First-principles data

Crystal & Space group & experimental value & Functional & Heat capacity at constant pressure at 300 K (r2SCAN) [J/(mol K)] \\
\hline
Ti$_3$ScN$_4$ & No. 166 & - & r2SCAN, quasi-harmonic to first order, at constant pressure, with the electrons' part, if any & 151.2 \\
MgZnO2 & P3m1 & - & r2SCAN, quasi-harmonic to first order, at constant pressure, with the electrons' part, if any & 76.8 \\
InGd$_3$O$_6$ & No. 148 & - & r2SCAN, quasi-harmonic to first order, at constant pressure, with the electrons' part, if any & 209 \\
CaB$_2$C$_{16}$ & No. 65 & - & r2SCAN, quasi-harmonic to first order, at constant pressure, with the electrons' part, if any & 182 \\
Co3Ni7 & C2/m & - & r2SCAN, quasi-harmonic to first order, at constant pressure, with the electrons' part, if any & 240 \\
WY$_2$O$_6$ & No. 19 & - & r2SCAN, quasi-harmonic to first order, at constant pressure, with the electrons' part, if any & 173.7 \\
Sc8O & P-3m1 & - & r2SCAN, quasi-harmonic to first order, at constant pressure, with the electrons' part, if any & 216.0 \\
cubic TaC & - & heat capacity 8.79 cal/(mol K) (298 K) & r2SCAN, quasi-harmonic to first order, at constant pressure, with the electrons' part, if any & 38.0 \\
Li$_2$Cs$_2$SiO$_4$ & No. 2 & - & r2SCAN, quasi-harmonic to first order, at constant pressure, with the electrons' part, if any & 172.8 \\
Ba4Nb25O40 & P2/m & - & r2SCAN, quasi-harmonic to first order, at constant pressure, with the electrons' part, if any & 1408 \\
Re$_6$Ra$_4$O$_{19}$ & No. 197 & - & r2SCAN, quasi-harmonic to first order, at constant pressure, with the electrons' part, if any & 568 \\
NaCl-type HfC & - & heat capacity 36.2 J/(mol K) (ceramic) & r2SCAN, quasi-harmonic to first order, at constant pressure, with the electrons' part, if any & 38.2 \\
Y3GaO6 & Cmc21 & - & r2SCAN, quasi-harmonic to first order, at constant pressure, with the electrons' part, if any & 199 \\
double perovskite ReBa$_2$LiO$_6$ & - & - & r2SCAN, quasi-harmonic to first order, at constant pressure, with the electrons' part, if any & 207 \\
AlAcO$_3$ & No. 221 & - & r2SCAN, quasi-harmonic to first order, at constant pressure, with the electrons' part, if any & 97.5 \\
SrCu4Zn2 & P21/c & - & r2SCAN, quasi-harmonic to first order, at constant pressure, with the electrons' part, if any & 175.0 \\
PaLuO$_4$ & No. 141 & - & r2SCAN, quasi-harmonic to first order, at constant pressure, with the electrons' part, if any & 122.4 \\
GaGd$_3$O$_6$ & No. 36 & - & r2SCAN, quasi-harmonic to first order, at constant pressure, with the electrons' part, if any & 204 \\
Cr23C6-type Al$_3$Co$_{20}$B$_6$ & - & - & r2SCAN, quasi-harmonic to first order, at constant pressure, with the electrons' part, if any & 644 \\
CuDyBaTe$_3$ & No. 63 & - & r2SCAN+rVV10, quasi-harmonic to first order, at constant pressure, with the electrons' part, if any & 149.4 \\
NbBO4 & I41/amd & - & r2SCAN, quasi-harmonic to first order, at constant pressure, with the electrons' part, if any & 90.0 \\
Cs2HgCdF6 & Fm-3m & - & r2SCAN, quasi-harmonic to first order, at constant pressure, with the electrons' part, if any & 237 \\
BaSi6N8 & Imm2 & - & r2SCAN, quasi-harmonic to first order, at constant pressure, with the electrons' part, if any & 219 \\
GaO & No. 58 & - & r2SCAN+rVV10, quasi-harmonic to first order, at constant pressure, with the electrons' part, if any & 38.8 \\
scheelite-type SmAsO$_4$ & - & - & r2SCAN, quasi-harmonic to first order, at constant pressure, with the electrons' part, if any & 111.0 \\
CaGeTe$_2$ & No. 166 & - & r2SCAN+rVV10, quasi-harmonic to first order, at constant pressure, with the electrons' part, if any & 102.4 \\
InHo & No. 221 & - & r2SCAN, quasi-harmonic to first order, at constant pressure, with the electrons' part, if any & 50.8 \\
ErNiRh2B & P4/mmm & - & r2SCAN, quasi-harmonic to first order, at constant pressure, with the electrons' part, if any & 110.5 \\
copper metaborate B₂CuO₄ & - & - & r2SCAN, quasi-harmonic to first order, at constant pressure, with the electrons' part, if any & 93.1 \\
Li3Pd2Tl4 & P-3m1 & - & r2SCAN, quasi-harmonic to first order, at constant pressure, with the electrons' part, if any & 231.3 \\
Ca3La3Pt4 & R-3 & - & r2SCAN+rVV10, quasi-harmonic to first order, at constant pressure, with the electrons' part, if any & 252 \\
MnCoGa & P3m1 & - & r2SCAN, quasi-harmonic to first order, at constant pressure, with the electrons' part, if any & 72.0 \\